Simulation summary

LaMgPd2Zn2 [P-3m1, No. 164] | r2SCAN | field gradient Vzz (La): -5.23 ×10²¹ V/m² | field gradient's asymmetry (La): 0.00 | quadrupole coupling size (La): 26.1 MHz | highest NQR line (La): 5.59 MHz | field gradient Vzz (Mg): 0.95 ×10²¹ V/m² | field gradient's asymmetry (Mg): 0.00
Ca3Al2Ge4 [C2/m, No. 12] | r2SCAN | field gradient Vzz (Al): 0.90 ×10²¹ V/m² | field gradient's asymmetry (Al): 0.57 | quadrupole coupling size (Al): 3.18 MHz | highest NQR line (Al): 0.903 MHz